DFT-PBE run on VBiSe4 (space group Cmmm) (remark: another spin order may be lower) finished: total magnetic moment per formula unit = 0.73 μB
r2SCAN50 run on CrAuS2 (space group R-3m) finished: net magnetic moment = 0.00 μB per formula unit